[r²SCAN] Sr2Ca3Ga4 [P21/c]: 11 component of the elastic stiffness tensor in Voigt notation = 54.3 GPa, 12 component of the elastic stiffness tensor in Voigt notation = 24.8 GPa, 13 component of the elastic stiffness tensor in Voigt notation = 24.1 GPa, 22 component of the elastic stiffness tensor in Voigt notation = 47.9 GPa, 23 component of the elastic stiffness tensor in Voigt notation = 24.2 GPa, 33 component of the elastic stiffness tensor in Voigt notation = 30.8 GPa